Calculated properties

Crystal  Space group  Method  Result
CrMnB  Fddd  DFT (r2SCAN)  largest magnetic moment from the spin density integrated over an atomic sphere 2.29 μ_B; min E(other magnetic orders) − min E(altermagnetic orders) -55 meV per magnetic atom
Bi2CuTiO6  P21/c  r2SCAN+U  largest magnetic moment from the spin density integrated over an atomic sphere 0.70 μ_B; min E(other magnetic orders) − min E(altermagnetic orders) -5.2 meV per magnetic atom
FeCa$_2$O$_4$  Cmce  r2SCAN+U  largest magnetic moment from the spin density integrated over an atomic sphere 3.44 μ_B; min E(other magnetic orders) − min E(altermagnetic orders) -252 meV per magnetic atom
MoAlIn$_2$O$_6$  R3  r2SCAN+U  largest magnetic moment from the spin density integrated over an atomic sphere 1.75 μ_B
Y8CoZn2  C2/m  DFT (r2SCAN)  largest magnetic moment from the spin density integrated over an atomic sphere 1.59 μ_B
C$_{10}$H$_8$Cl$_2$MnN$_2$  Pban  r2SCAN+rVV10  largest magnetic moment from the spin density integrated over an atomic sphere 4.24 μ_B
V3Rh2Ir  Cmmm  DFT (r2SCAN)  largest magnetic moment from the spin density integrated over an atomic sphere 1.06 μ_B
PuSrF$_5$  C2/c  r2SCAN+U  largest magnetic moment from the spin density integrated over an atomic sphere 4.45 μ_B
Sc2ZrFe4Ge4  Immm  DFT (r2SCAN)  largest magnetic moment from the spin density integrated over an atomic sphere 2.54 μ_B; min E(other magnetic orders) − min E(altermagnetic orders) -14 meV per magnetic atom
CoLi$_6$Cl$_8$ Suzuki phase  -  r2SCAN+U  largest magnetic moment from the spin density integrated over an atomic sphere 2.68 μ_B
InCoZr$_3$  C2/m  DFT (r2SCAN)  largest magnetic moment from the spin density integrated over an atomic sphere 1.01 μ_B
Mn$_4$TiZr  C2/m  DFT (r2SCAN)  largest magnetic moment from the spin density integrated over an atomic sphere 3.31 μ_B
PbMgNiF6  P-31c  r2SCAN+U  largest magnetic moment from the spin density integrated over an atomic sphere 1.75 μ_B
Fe$_2$AgTlI$_8$  C2/m  r2SCAN+U+rVV10  largest magnetic moment from the spin density integrated over an atomic sphere 3.80 μ_B
RaLaCuO2(BO3)  P4bm  r2SCAN+U  largest magnetic moment from the spin density integrated over an atomic sphere 0.59 μ_B; avg. spin splitting (VBM − 1 eV to VBM) 0.014 eV; average spin splitting in the lowest 1 eV of unoccupied states 0.011 eV; min E(other magnetic orders) − min E(altermagnetic orders) 0.0 meV per magnetic atom
RuCu$_2$Ba$_3$O$_9$  C2/m  r2SCAN+U  largest magnetic moment from the spin density integrated over an atomic sphere 0.68 μ_B
MnMg$_2$SbO$_6$  P1  r2SCAN+U  largest magnetic moment from the spin density integrated over an atomic sphere 3.35 μ_B
PaMnLiSe$_4$  Imma  r2SCAN+rVV10  largest magnetic moment from the spin density integrated over an atomic sphere 4.33 μ_B; min E(other magnetic orders) − min E(altermagnetic orders) -9.4 meV per magnetic atom
AuCu$_2$Ti$_3$  P4mm  DFT (r2SCAN)  largest magnetic moment from the spin density integrated over an atomic sphere 0.49 μ_B
Ca2TaVO6  P-1  r2SCAN+U  largest magnetic moment from the spin density integrated over an atomic sphere 1.49 μ_B
In$_2$Ir$_2$CoFeTi$_2$  P$\bar{4}$m2  DFT (r2SCAN)  largest magnetic moment from the spin density integrated over an atomic sphere 2.59 μ_B
Ca2Mg2PuN4  C2/m  DFT (r2SCAN)  largest magnetic moment from the spin density integrated over an atomic sphere 3.60 μ_B
Sn$_5$GaMn$_6$Hf  P$\bar{6}$m2  DFT (r2SCAN)  largest magnetic moment from the spin density integrated over an atomic sphere 3.49 μ_B; min E(other magnetic orders) − min E(altermagnetic orders) -30 meV per magnetic atom
Fe$_2$HgCl$_8$  C2/m  r2SCAN+U+rVV10  largest magnetic moment from the spin density integrated over an atomic sphere 3.86 μ_B